First-principles data

Formula, Symmetry, Theory, Remark, Result
Ba2O6RuTi, P4/mmm, LDA, -, conventional cell volume 121.1 Å³; number of atoms in the cell 10
CoMnTaTi, F-43m, r2SCAN, -, unit cell volume 218.9 Å³; number of atoms in the cell 16
N30Pd8Zr33, R32, r2SCAN, -, unit cell volume (hexagonal axes) 2735 Å³; number of atoms in the cell 213
Ba2AlAsSe5, Pnma, r²SCAN+rVV10, -, conventional cell volume (Z = 4) 1054 Å³
Cd3Hg2Se4Te, Imm2, LDA, -, volume of the unit cell 574.9 Å³; number of atoms in the cell 20
Li2O, Fm-3m, r2SCAN, -, cell volume V 95.14 Å³; number of atoms in the cell 12; volume per atom 7.928 Å³
Li4SrAs2, R-3m, LAK, -, unit-cell volume (hexagonal axes) 409.8 Å³; number of formula units Z 3; volume per atom 19.52 Å³
Ag4GaGePt2, P-6m2, r²SCAN+SOC, -, cell volume (Z = 1) 140.4 Å³; volume per atom 17.55 Å³
CaGe2La2Pt, Pnma, r2SCAN, -, unit cell volume (24 atoms) 636.7 Å³; volume per atom 26.53 Å³
WPt2S4Se2, P3m1, r²SCAN+rVV10, -, unit cell volume 179.1 Å³; number of formula units Z 1
Cs2CaOsH6, Fm-3m, r²SCAN+rVV10, -, unit cell volume 596.0 Å³; number of formula units Z 4
CdHgTe2, R3m, HSE06+D3, -, volume of the unit cell (hexagonal axes) 401.3 Å³; number of atoms in the cell 12
K2LiSb, Cmcm, WC, -, cell volume (16 atoms) 559.7 Å³
C2Nb2V, P4/mbm, r2SCAN, -, unit cell volume (10 atoms) 111.5 Å³
CTi3, Pbcn, r2SCAN, -, volume of the unit cell 461.4 Å³; number of formula units Z 8
NW, P63/mmc, PBE, -, cell volume 82.17 Å³; number of atoms in the cell 8
F12Mg3Rb2Sc, R-3m, r2SCAN, -, unit cell volume (hexagonal axes) 837.5 Å³; number of atoms in the cell 54
WMo2N3, P63/mcm, r2SCAN, -, volume of the conventional unit cell 240.5 Å³; number of atoms in the cell 24
Mo2Se3Te, P3m1, PET-OMat-S+D3(BJ) (machine-learned potential), -, unit-cell volume 124.9 Å³; number of formula units Z 1
Mg2OsH6, Fm-3m, r2SCAN, -, conventional cell volume (Z = 4) 293.4 Å³
Ca2Ni3Pt, R-3m, r²SCAN+rVV10, -, unit cell volume (hexagonal axes) 282.8 Å³; number of formula units Z 3
GeO4Si, C2221, r2SCAN, -, unit cell volume 343.9 Å³; number of formula units Z 4
L12 AgCu3, Pm-3m, PET-MAD-S 1.6 (machine-learned potential), -, unit cell volume (Z = 1) 51.92 Å³
Bi2O6SiZn, R3, PBEsol, -, unit cell volume (hexagonal axes) 342.9 Å³; number of atoms in the cell 30; volume per atom 11.43 Å³
B2La2N2PdRh, C222, PBEsol, doubtful: it relaxed to a cell whose proportions differ from the given one's by over 8%, cell volume (48 atoms) 665.2 Å³
β-AlNi, -, MACE-MPA-0 (machine-learned potential), -, unit cell volume 24.00 Å³; number of atoms in the cell 2
B2CoFe, Amm2, PET-OMat-S (machine-learned potential), -, unit cell volume 62.85 Å³; number of formula units Z 2
FeNiRb2S4, Fddd, r²SCAN+rVV10, -, unit cell volume (64 atoms) 1631 Å³
Fe2O3, C2/m, HSE06, -, cell volume V (Z = 16) 868.0 Å³
AsPRu2, Pmc21, PBE, -, volume of the unit cell 117.8 Å³; number of formula units Z 2; volume per atom 14.73 Å³
Na3P6Pd20, Fm-3m, r2SCAN, -, unit cell volume 1763 Å³; number of formula units Z 4; volume per atom 15.20 Å³
SbZn2, P63/mmc, PBEsol, -, conventional cell volume 117.5 Å³; number of atoms in the cell 6; volume per atom 19.59 Å³